First-principles data

Nd6O7Se2(01-13) surface (space group P-3m1) | r2SCAN (remark: on (01−13), C next to Nd, H to O) | r²SCAN co-adsorption energy of adjacent CH4 fragments: 0.33 eV